First-principles data

compound	symmetry	case	theory	remark	result
orthorhombic lanthanum indate	-	vacant lanthanum site, at the chemical potential limit most favorable to the defect	r2SCAN with HSE06 band edges	further charges may be stable	charge-state +3 formation energy (E_F at the VB maximum) 3.86 eV; charge-state +1 formation energy (E_F at the VB maximum) 3.74 eV; charge-state 0 formation energy (E_F at the VB maximum) 5.67 eV; charge-state -1 formation energy (E_F at the VB maximum) 6.26 eV; charge-state -2 formation energy (E_F at the VB maximum) 7.10 eV; charge-state -3 formation energy (E_F at the VB maximum) 8.75 eV
AlIn3Sb4	P-43m, no. 215	substitutional tin on the indium site, at the chemical potential limit most favorable to the defect	r2SCAN+rVV10 with HSE06 band edges	-	charge-state +1 formation energy (E_F at the VB maximum) -0.22 eV; charge-state 0 formation energy (E_F at the VB maximum) 0.62 eV; charge-state -1 formation energy (E_F at the VB maximum) 2.21 eV
VTl3Se4	I-43m, no. 217	substitutional fluorine on the selenium site, at the chemical potential limit most favorable to the defect	r2SCAN+rVV10 with HSE06 band edges	-	charge-state +1 formation energy (E_F at the VB maximum) -0.62 eV; charge-state 0 formation energy (E_F at the VB maximum) 0.85 eV; charge-state -1 formation energy (E_F at the VB maximum) 2.43 eV
NaBS2O8	P2/c, no. 13	substitutional beryllium on the boron site, at the chemical potential limit most favorable to the defect	r2SCAN with HSE06 band edges	further charges may be stable	charge-state 0 formation energy (E_F at the VB maximum) 1.00 eV; charge-state -1 formation energy (E_F at the VB maximum) 3.46 eV
CdZnTe2	Cm	N on Te's site, site 2a at 0.68 0 0.53, in the growth that favours it most	r2SCAN+rVV10 with HSE06 band edges	-	charge-state +1 formation energy (E_F at the VB maximum) 3.69 eV; charge-state 0 formation energy (E_F at the VB maximum) 2.99 eV; charge-state -1 formation energy (E_F at the VB maximum) 3.04 eV
AlBeLa3S7	P63, no. 173	substitutional zirconium on the lanthanum site, at the chemical potential limit most favorable to the defect	r2SCAN with HSE06 band edges	-	charge-state +1 formation energy (E_F at the VB maximum) -0.64 eV; charge-state 0 formation energy (E_F at the VB maximum) 1.51 eV; charge-state -1 formation energy (E_F at the VB maximum) 4.28 eV
chalcopyrite BeSiAs2	-	vacant silicon site, at the chemical potential limit most favorable to the defect	r2SCAN with HSE06 band edges	further charges may be stable	charge-state +2 formation energy (E_F at the VB maximum) 1.93 eV; charge-state +1 formation energy (E_F at the VB maximum) 1.96 eV; charge-state 0 formation energy (E_F at the VB maximum) 2.43 eV; charge-state -1 formation energy (E_F at the VB maximum) 3.79 eV; charge-state -2 formation energy (E_F at the VB maximum) 4.94 eV; charge-state -3 formation energy (E_F at the VB maximum) 6.54 eV
WYN3	C2/c, no. 15	vacant nitrogen site, Wyckoff site 8f, x = 0.13, y = 0.24, z = 0.15, optimal growth conditions for forming this defect	r2SCAN with HSE06 band edges	further charges may be stable	charge-state +3 formation energy (E_F at the VB maximum) -1.14 eV; charge-state +2 formation energy (E_F at the VB maximum) -1.36 eV; charge-state +1 formation energy (E_F at the VB maximum) -0.36 eV; charge-state 0 formation energy (E_F at the VB maximum) 2.20 eV
GaCuOS	P21/c, no. 14	substitutional fluorine on the oxygen site, at the chemical potential limit most favorable to the defect	r2SCAN with HSE06 band edges	-	charge-state +1 formation energy (E_F at the VB maximum) 0.94 eV; charge-state -1 formation energy (E_F at the VB maximum) 2.47 eV
chalcopyrite zinc silicon phosphide	I-42d, no. 122	vacant phosphorus site, at the chemical potential limit most favorable to the defect	r2SCAN with HSE06 band edges	-	charge-state -3 formation energy (E_F at the VB maximum) 8.27 eV
zinc-blende GeSi	F-43m	Ga on Ge's site, in the growth that favours it most	r2SCAN with HSE06 band edges	-	charge-state 0 formation energy (E_F at the VB maximum) 0.74 eV; charge-state -1 formation energy (E_F at the VB maximum) 0.77 eV
Ca2SrSe3	P-3m1, no. 164	substitutional lanthanum on the calcium site, at the chemical potential limit most favorable to the defect	r2SCAN+rVV10 with HSE06 band edges	-	charge-state +1 formation energy (E_F at the VB maximum) -2.23 eV; charge-state 0 formation energy (E_F at the VB maximum) 0.67 eV
MgCaGe	Pnma, no. 62	substitutional lithium on the magnesium site, at the chemical potential limit most favorable to the defect	r2SCAN with HSE06 band edges	Its formation energy is below zero at every Fermi level, so either the crystal takes up this defect in bulk, or a competing phase that would limit it isn't listed	charge-state 0 formation energy (E_F at the VB maximum) -0.17 eV; charge-state -1 formation energy (E_F at the VB maximum) -0.17 eV
PdSe2	P21/c	F on Se's site, in the growth that favours it most	r2SCAN+rVV10 with HSE06 band edges	further charges may be stable	charge-state +1 formation energy (E_F at the VB maximum) 1.89 eV; charge-state -1 formation energy (E_F at the VB maximum) 1.79 eV; charge-state -2 formation energy (E_F at the VB maximum) 3.23 eV; charge-state -3 formation energy (E_F at the VB maximum) 4.52 eV
MoSr3O6	P21/c, no. 14	substitutional promethium on the strontium site, Wyckoff site 2a, (x, y, z) = (0, 0, 0), atomic chemical potentials minimizing the defect formation energy	r2SCAN with HSE06 band edges	further charges may be stable	charge-state +1 formation energy (E_F at the VB maximum) -3.14 eV; charge-state 0 formation energy (E_F at the VB maximum) -0.10 eV
β-molybdenum disilicide	P6222, no. 180	substitutional carbon on the silicon site, at the chemical potential limit most favorable to the defect	r2SCAN with HSE06 band edges	-	charge-state -2 formation energy (E_F at the VB maximum) 4.13 eV; charge-state -4 formation energy (E_F at the VB maximum) 5.08 eV
Cd2Cu2Ba2S5	C2/m, no. 12	vacant cadmium site, at the chemical potential limit most favorable to the defect	r2SCAN with HSE06 band edges	-	charge-state 0 formation energy (E_F at the VB maximum) 2.18 eV; charge-state -1 formation energy (E_F at the VB maximum) 2.23 eV; charge-state -2 formation energy (E_F at the VB maximum) 2.82 eV
SnGeO4	Cmmm, no. 65	vacant tin site, at the chemical potential limit most favorable to the defect	r2SCAN with HSE06 band edges	-	charge-state -4 formation energy (E_F at the VB maximum) 15.83 eV
WSeS (tungsten sulfoselenide)	P-6m2, no. 187	vacant tungsten site, 1d (1/3, 2/3, z) with z = 0.5, growth limit where the defect's ΔH_f is lowest	r2SCAN+rVV10 with HSE06 band edges	-	charge-state +2 formation energy (E_F at the VB maximum) 3.88 eV; charge-state +1 formation energy (E_F at the VB maximum) 3.36 eV; charge-state 0 formation energy (E_F at the VB maximum) 3.52 eV; charge-state -1 formation energy (E_F at the VB maximum) 4.30 eV; charge-state -2 formation energy (E_F at the VB maximum) 5.55 eV; charge-state -3 formation energy (E_F at the VB maximum) 7.38 eV
wurtzite-stannite copper zinc germanium sulfide	-	substitutional nitrogen on the sulfur site, Wyckoff site 2a, (x, y, z) = (0, 0.68, 0.36), atomic chemical potentials minimizing the defect formation energy	r2SCAN with HSE06 band edges	further charges may be stable	charge-state 0 formation energy (E_F at the VB maximum) 2.60 eV; charge-state -1 formation energy (E_F at the VB maximum) 3.13 eV
antifluorite Na2S	Fm-3m	Ce on Na's site, in the growth that favours it most	r2SCAN with HSE06 band edges	further charges may be stable	charge-state +3 formation energy (E_F at the VB maximum) -3.21 eV; charge-state +2 formation energy (E_F at the VB maximum) -3.68 eV; charge-state +1 formation energy (E_F at the VB maximum) -1.18 eV
zircon-type ScVO4	I41/amd	N on O's site, in the growth that favours it most	r2SCAN with HSE06 band edges	further charges may be stable	charge-state +1 formation energy (E_F at the VB maximum) 1.72 eV; charge-state 0 formation energy (E_F at the VB maximum) 3.65 eV; charge-state -1 formation energy (E_F at the VB maximum) 5.62 eV
zircon-type yttrium orthovanadate	-	substitutional manganese on the yttrium site, at the chemical potential limit most favorable to the defect	r2SCAN with HSE06 band edges	further charges may be stable	charge-state +2 formation energy (E_F at the VB maximum) -0.41 eV; charge-state +1 formation energy (E_F at the VB maximum) 0.27 eV; charge-state -1 formation energy (E_F at the VB maximum) 3.69 eV
RhAs2 (rhodium diarsenide)	P21/c, no. 14	vacant arsenic site, 4e site at (0.34, 0.63, 0.13), most favorable growth conditions for the defect	r2SCAN with HSE06 band edges	-	charge-state 0 formation energy (E_F at the VB maximum) 2.44 eV; charge-state -1 formation energy (E_F at the VB maximum) 2.89 eV; charge-state -2 formation energy (E_F at the VB maximum) 3.68 eV